## hexagonal BaAgCu [P-6m2]
PBEsol results
electronic density of states near the Fermi level (within about 0.2 eV): 0.450 states/eV per atom
mean carrier speed at the Fermi energy: 5.233 10⁵ m/s
polarization-averaged intraband plasma energy: 4.091 eV
intraband plasma frequency ω_p (E ∥ ab): 4.381 eV
unscreened plasma frequency along c: 3.440 eV
orientation-averaged ρλ product: 20.20 10⁻¹⁶ Ω m²

## orthorhombic TaS3 [Cmcm]
SG4 results
electronic density of states near the Fermi level (within about 0.2 eV): 0.223 states/eV per atom

## tetragonal ScZrAu6 [P4/mmm], in the ScZrRh6 lattice
optB86b-vdW results
electronic density of states near the Fermi level (within about 0.2 eV): 0.866 states/eV per atom

## Sn6SiGe3 [Imm2], at 1 GPa
LDA results
electronic density of states near the Fermi level (within about 0.2 eV): 0.109 states/eV per atom

## tetragonal Au2Cu2SnIn [I4mm]
r²SCAN+rVV10 results
electronic density of states near the Fermi level (within about 0.2 eV): 0.272 states/eV per atom

## cubic perovskite SrFeO3 [Pm-3m]
r²SCAN results
electronic density of states near the Fermi level (within about 0.2 eV): 0.158 states/eV per atom
DOS spin polarization near E_F: 17.25 %
largest local magnetic moment (spin contribution): 3.327 μ_B
experiment: ordered moment = 2.7 μB (cubic perovskite, for Fe, spiral order, near-stoichiometric oxygen)

## PdSnSb2 [Cmmm]
PBEsol results
electronic density of states near the Fermi level (within about 0.2 eV): 0.540 states/eV per atom
mean carrier speed at the Fermi energy: 7.968 10⁵ m/s

## monoclinic NiAl2 [C2/m], (100) biaxial strain, ε = +0.75%
PBEsol results
electronic density of states near the Fermi level (within about 0.2 eV): 0.414 states/eV per atom
ΔE vs. the undeformed cell: 0.988 meV atom⁻¹
average in-plane stress (tensile positive): 1.701 GPa

## CaNi3Al2 [P6/mmm]
TASK results
electronic density of states near the Fermi level (within about 0.2 eV): 0.309 states/eV per atom

## orthorhombic Pt3GeS4 [Pmm2]
PBEsol results
electronic density of states near the Fermi level (within about 0.2 eV): 0.489 states/eV per atom

## hexagonal Ti3In3Al2 (10-10) [P-62m], 12.8 Å thick film
r²SCAN+rVV10 results
electronic density of states near the Fermi level (within about 0.2 eV): 0.644 states/eV per atom

## Sc2N, (001) thin film, thickness ≈ 7 Å
PBEsol results
electronic density of states near the Fermi level (within about 0.2 eV): 1.127 states/eV per atom

## cubic YCu5 [F-43m]
rSCAN results
electronic density of states near the Fermi level (within about 0.2 eV): 0.560 states/eV per atom

## tetragonal Ta5Cr4 [I4/mmm], (110)-plane biaxial strain: -3%, cell clamped out of plane
PBEsol results
electronic density of states near the Fermi level (within about 0.2 eV): 0.776 states/eV per atom
ΔE vs. the undeformed cell: 47.04 meV atom⁻¹
average in-plane stress (tensile positive): -17.75 GPa

## Sr2Fe2OS2H2 [I4/mmm], on the lattice of Sr2Fe2OS2F2
PBEsol+SOC results
electronic density of states near the Fermi level (within about 0.2 eV): 0.466 states/eV per atom
largest local magnetic moment (spin contribution): 3.380 μ_B
maximum absolute site-resolved orbital moment m_orb: 0.054 μ_B

## orthorhombic TaPt2 [Cmcm], +4.5% shear, axes [001] and [100]
r²SCAN results
electronic density of states near the Fermi level (within about 0.2 eV): 0.357 states/eV per atom
ΔE vs. the undeformed cell: 9.952 meV atom⁻¹
shear stress: 4.471 GPa

## monoclinic HfNbSnS6 [Cm]
r²SCAN+D3(BJ) results
electronic density of states near the Fermi level (within about 0.2 eV): 0.278 states/eV per atom

## hexagonal AuZn3 [P63/mmc], in the PdZn3 lattice
HSE06 results
electronic density of states near the Fermi level (within about 0.2 eV): 0.202 states/eV per atom

## FeCo3Pd2 [P3m1]
r²SCAN results
electronic density of states near the Fermi level (within about 0.2 eV): 0.762 states/eV per atom
DOS spin polarization near E_F: -65.09 %
largest local magnetic moment (spin contribution): 3.094 μ_B

## rhombohedral Hg2SeTe [R3m]
r²SCAN results
electronic density of states near the Fermi level (within about 0.2 eV): 0.410 states/eV per atom
mean carrier speed at the Fermi energy: 4.886 10⁵ m/s

## cubic ZrNi4Ag [F-43m], (001) biaxial strain, ε = +2.4%
r²SCAN+SOC results
electronic density of states near the Fermi level (within about 0.2 eV): 0.645 states/eV per atom
ΔE vs. the undeformed cell: 13.39 meV atom⁻¹
average in-plane stress (tensile positive): 6.575 GPa

## orthorhombic NbPt2 [Immm]
optB88-vdW results
electronic density of states near the Fermi level (within about 0.2 eV): 0.596 states/eV per atom
mean carrier speed at the Fermi energy: 5.835 10⁵ m/s

## Zr3Se4, (001) thin film, ~12 Å thick, outermost Se replaced by S
PBEsol results
electronic density of states near the Fermi level (within about 0.2 eV): 0.410 states/eV per atom

## hexagonal TiCu2Al [P63/mmc]
LAK results
electronic density of states near the Fermi level (within about 0.2 eV): 0.384 states/eV per atom